Computed values

Task: estimate the MACE-MPA-0 (machine-learned potential) result for GaAgPtPd (No. 139) (biaxial ε$_∥$ = -1%, (001) plane).
Answer: volume 16 Å³/atom

Q: What does r2SCAN give for Pd$_4$YSi (No. 65)?
A: The states at the Fermi level per eV per atom of its element (Y 4d) is 0.46, the states at the Fermi level per eV per atom of its element (Pd 4d) is 0.25 and the states at the Fermi level per eV per atom of its element (Si 3p) is 0.57.

Task: estimate the r²SCAN+rVV10 result for SrCa2Cu2 (Cmc21).
Answer: interband ε2 (3 eV) 3.3 and interband ε2 (5 eV) 2.3

Task: estimate the LAK result for Fe$_3$Mn (No. 223).
Answer: magnetic moment 2.9 μB/atom

Task: estimate the PBEsol result for the (110) surface of Ti3ZnAl (Cmcm) (7.6 Å film).
Answer: work function 3.7 eV

Task: estimate the r2SCAN result for Zr5Cd3 (P4/mmm).
Answer: resistivity times mean free path along worst axis 60.5 ×10⁻¹⁶ Ω m² and spin polarisation of current -3 %

Task: estimate the r2SCAN result for Hf$_2$CS MAX phase.
Answer: states at the Fermi level 0.14 per eV per atom

Task: estimate the r²SCAN+rVV10 result for Os(NH3)4(NO)Cl3 (I4mm).
Answer: electron mass (in the ab plane) 9.0 m_e and electron mass (along c) 1.6 m_e

Q: What does r²SCAN+U+rVV10 give for MnHgI$_3$ (No. 2)?
A: The electron mass (at 9° from [01−1]) is 2.1 m_e, the electron mass (at 11° from [111]) is 3.3 m_e and the electron mass (at 20° from [1−1−1]) is 6.3 m_e.

Q: What does HLE16 give for LuC$_3$O$_6$H$_3$ (No. 160)?
A: The mean electronic relative permittivity is 2.699, the long-wavelength refractive index (mean over directions) is 1.643 and the birefringence (extraordinary less ordinary index) is -0.022.

Q: What does r2SCAN give for Zr2Zn3Ga3 (Pmmm)?
A: The superconducting temperature at other mu star (0.10) is 0.00 K and the superconducting temperature at other mu star (0.16) is 0.00 K.

Q: What does r2SCAN give for Ag$_2$Zr$_2$GeSiAs$_2$ (No. 115)?
A: The plasma frequency is 3.65 eV, the rms Fermi velocity is 7.24 ×10⁵ m/s, the resistivity times mean free path is 28.5 ×10⁻¹⁶ Ω m², the lowest plasma frequency is 1.67 eV, the highest plasma frequency is 4.31 eV and the resistivity times mean free path along best axis is 21.2 ×10⁻¹⁶ Ω m².